DFT results

Co2FeNb (space group P4/mmm, no. 123) was studied in DFT-r2SCAN, where its volume of the conventional unit cell equals 52.56 Å³ and its number of atoms in the cell equals 4.